Simulation summary

HSE06 hybrid DFT predicts that a configurationally random alloy of CdxMg1−xCN2 (x = 0.9) (space group R-3m, no. 166) has a calculated band gap of 3.71 eV.
r2SCAN meta-GGA predicts that VAg2LiO4 (space group P21/c, no. 14) has a volume of 13.5 Å³/atom.
r²SCAN+rVV10 gives AgBa2S2I2 (space group I4/mmm, no. 139) an energy of formation of -1.68 eV/atom.
LAK predicts that 2H-MoSe2 (space group P63/mmc) has a bulk modulus of 40 GPa. As measured, it has a bulk modulus of 45.7 GPa.
HSEsol gives Mg2CdZn2Te5 (space group I-4m2) a bulk modulus of 45 GPa.
r²SCAN+rVV10 gives FeV3S4Cl4 (space group Cc) a shear modulus of 18 GPa and a Young's modulus of 45 GPa.
r²SCAN+rVV10 gives a-S63Sb37 (remark: a learned potential made the glass) a density of 4.001 g/cm³ and a mean bond length of 2.491 Å.
r2SCAN meta-GGA predicts that KMo2P3O14 (space group P21) has an energy above hull of 0.0 meV/atom, a cohesive energy of 5.36 eV/atom and a density of 3.02 g/cm³.
r2SCAN meta-GGA predicts that Ti2GeWN6 (space group Pna21, no. 33) has a density of 6.67 g/cm³ and a cohesive energy of 5.88 eV/atom.
r2SCAN meta-GGA predicts that strontium imide (space group Pnma, no. 62) has a bulk modulus of 55 GPa.
r2SCAN meta-GGA gives RhCa3Sr (space group Pm, no. 6) a net moment of 0.05 μB/atom.
r2SCAN meta-GGA gives ZnNbHf2 (space group P4/mmm, no. 123) a colour CIELAB (L*) of 74, a colour CIELAB (a*) of 4, a colour CIELAB (b*) of -2 and a colour CIELAB (C*) of 5.
r²SCAN+rVV10 predicts that the Cr(110)/ZrC(110) interface has a spacing of 1.54 Å.
r²SCAN+rVV10 gives hydrogen bromide phase III an electron mass (along c) of 0.35 m_e, an electron mass (along b) of 0.38 m_e and an electron mass (along a) of 0.57 m_e.
r2SCAN meta-GGA gives tin at the aluminum position in α-aluminum oxide (space group R-3c, no. 167) a metastable transition level above valence band (+1/0) of 5.12 eV and a metastable transition level above valence band (0/-1) of 4.99 eV.
r2SCAN meta-GGA gives PdLi2TeO6 (space group R3, no. 146) a field gradient Vzz (Te) of 5.05 ×10²¹ V/m² and a field gradient's asymmetry (Te) of 0.00.
r2SCAN meta-GGA gives AgMo (space group Pm-3m, no. 221) a density of 10.31 g/cm³, a mean distance to the nearest neighbour of 2.773 Å, a lattice constant a of 3.202 Å and a shortest distance from Mo to another atom of 2.773 Å.
PBEsol+DMFT gives MoNbTe4 (space group P-3m1, no. 164) (-1% (0001) biaxial strain) a largest lasting moment of a d shell in the paramagnet of 0.290 μB, a largest instantaneous moment of a d shell of 1.792 μB and a mass enhancement of the quasiparticles of 1.160.
PBEsol+DMFT predicts that W2VCN2 (space group C2, no. 5) (external pressure of 5 GPa) has a largest lasting moment of a d shell in the paramagnet of 0.121 μB, a largest instantaneous moment of a d shell of 1.698 μB and a mass enhancement of the quasiparticles of 1.127.
r²SCAN+U+rVV10 gives MnI2F2 (space group Cmmm, no. 65) a calculated band gap with spin-orbit coupling of 0.00 eV.
r2SCAN meta-GGA predicts that Pd3Cu3Zn2 (space group Pmmm) has a colour CIELAB (L*) of 83, a colour CIELAB (a*) of 0.00, a colour CIELAB (b*) of 3 and a colour CIELAB (C*) of 3.
HSE06 hybrid DFT predicts that BaZnSnSi2 (space group I-4m2) has a calculated band gap of 0.00 eV.
r2SCAN meta-GGA gives GaScGe2 (space group I4/mmm, no. 139) a field gradient Vzz (Sc) of -0.96 ×10²¹ V/m², a field gradient's asymmetry (Sc) of 0.00, a quadrupole coupling size (Sc) of 5.13 MHz, a highest NQR line (Sc) of 1.10 MHz, a field gradient Vzz (Ga) of 8.12 ×10²¹ V/m² and a field gradient's asymmetry (Ga) of 0.00.
r²SCAN+rVV10 gives Bi2CdFr4 (space group R-3m, no. 166) an energy above hull of 0.0 meV/atom, a density of 5.79 g/cm³ and a formation energy with spin-orbit coupling of -0.467 eV/atom.
SCAN+rVV10 predicts that SnInAu (space group P63mc, no. 186) has a density of states within about 0.2 eV of the Fermi level of 0.408 states/eV per atom and an energy relative to the F-43m structure of 75.46 meV/atom.
r²SCAN+rVV10 gives MnTeSe4 (space group C2/m, no. 12) an elastic constant (C46) of -2.5 GPa.
r2SCAN meta-GGA predicts that Ca4As2S (space group I-42d, no. 122) (T/K = 300) has a lattice thermal conductivity (a) of 1.8 W/(m K), a lattice thermal conductivity (b) of 1.8 W/(m K) and a lattice thermal conductivity (c) of 2.2 W/(m K).
HSE06 hybrid DFT predicts that C12H12ClCuN5O6 (space group P-1, no. 2) has a sizes of the largest moments within atomic spheres (Cu) of 0.73 μB.
r2SCAN meta-GGA predicts that electron self-trapping in pyrite-type GeN2 has a trapping energy of 0.70 eV, a level below conduction band of 2.83 eV, a distortion energy of 2.13 eV and a hopping barrier of 0.70 eV.
r²SCAN + SOC predicts that holes in cubic Hf3N4 (space group I-43d) has a Seebeck coefficient at 600 K (doping 1e+18 per cm³) of 611 μV/K, a Seebeck coefficient at 600 K (doping 1e+19 per cm³) of 414 μV/K, a Seebeck coefficient at 600 K (doping 1e+20 per cm³) of 225 μV/K and a Seebeck coefficient at 600 K (doping 1e+21 per cm³) of 93 μV/K.
r2SCAN meta-GGA predicts that Au4Zn5Al (space group C2/m) has a resistivity times mean free path along worst axis of 13.2 ×10⁻¹⁶ Ω m².
r²SCAN+rVV10 shifted to the HSE06 gap gives C15H12ClN3O (space group P-1, no. 2) a refractive index at 589 nm (at 17° from a) of 1.55, a refractive index at 589 nm (at 15° from c) of 2.01 and a refractive index at 589 nm (at 27° from b) of 2.07.